Simulation summary

When Co1 Ni2 Si3 Zr3 [P3m1] is calculated with SevenNet-0 (machine-learned potential) (remark: doubtful: it relaxed to a cell whose proportions differ from the given one's by over 8%), the unit cell volume (9 atoms) is 151.0 Å³. When In1 Pd7 [I4/mmm] is calculated with MACE-MPA-0 (machine-learned potential), the unit cell volume is 256.2 Å³, the number of formula units Z is 2 and the volume per atom is 16.01 Å³. We ran PET-MAD-S 1.6 (machine-learned potential) on Sb1 Sc1 V1 [I4/mmm] and found that its unit cell volume (12 atoms) is 235.6 Å³. When Au1 P1 Y1 [P-6m2] is calculated with r²SCAN, the unit cell volume (3 atoms) is 59.94 Å³. We ran PET-OMAD-S (machine-learned potential) on Sr [C2/m] and found that its unit cell volume is 312.4 Å³, its number of atoms in the cell is 6 and its volume per atom is 52.07 Å³. We ran r²SCAN on Br2 Ca1 F4 Sb1 Tl1 [C2] and found that its unit cell volume is 442.7 Å³ and its number of atoms in the cell is 18. We ran HSE06 on Ba1 Ga2 Ge1 Se6 [P1] and found that its unit cell volume (Z = 1) is 276.4 Å³. When Ag3 Cu3 Sb1 Sn1 [Pmm2] is calculated with PBEsol, the unit cell volume (Z = 1) is 131.1 Å³.